Calculated properties

Crystal  Symmetry  Method  Result
LaNb2O6  Cmmm  r2SCAN meta-GGA  volume of the conventional unit cell 498.6 Å³; number of atoms in the cell 36
VP2O7  P21  r2SCAN meta-GGA  unit cell volume (Z = 2) 251.6 Å³; volume per atom 12.58 Å³